DFT-HSE06 gives the (100) surface of HgZn3Se4 (space group Pmn21) (ending in Se over 2 Zn, from the bulk band edges) a surface ionization potential of 6.09 eV. DFT-PBEsol predicts that the Rb₂LiAlF₆ (112̄0) surface (space group P3̄m1, no. 164) (film 5.9 angstroms in thickness) has a surface ionization potential of 7.23 eV.